r2SCAN with HSE06 band edges predicts that O vacancy in Lu3B5O12 (space group Pmna) (site 4h at 0 0.24 0.07) (remark: further charges may be stable) has a zero-phonon energy for hole capture at a centre of charge 0 of 4.18 eV, a lattice reorganization energy λ (h⁺ capture, initial q = 0) of 1.58 eV, an average phonon energy for hole capture in charge state 0 of 87 meV, a lower bound on the electron–phonon coupling strength (Huang–Rhys S) for hole capture at defect charge 0 of 18.0, a classical nonradiative hole-trapping barrier (defect charge 0 before capture) of 1.07 eV and a peak photon energy emitted if hole capture by the 0 charge state is radiative of 2.60 eV.

r2SCAN with HSE06 band edges gives an oxygen-site vacancy in monoclinic ZrO2 (4e site (0.43, 0.17, 0.66)) (remark: further charges may be stable) a zero-phonon energy for hole capture at a centre of charge +1 of 3.55 eV, an average phonon energy for hole capture in charge state +1 of 53 meV and a peak photon energy emitted if hole capture by the +1 charge state is radiative of 2.53 eV.